Calculated properties

When copper oxyselenite (No. 14) is calculated with r2SCAN meta-GGA, the volume of the conventional unit cell (28 atoms) is 353.1 Å³.
We ran optB88-vdW on face-centered cubic palladium and found that its volume of the conventional unit cell is 60.97 Å³ and its number of atoms in the cell is 4.
We ran r2SCAN meta-GGA on Lu₃Be₂Si₃ (No. 63) and found that its volume of the conventional unit cell is 550.7 Å³ and its number of atoms in the cell is 32.
We ran rVV10 on Nb2Sn3S10 (C2/m) and found that its volume of the conventional unit cell is 694.2 Å³ and its number of formula units Z is 2.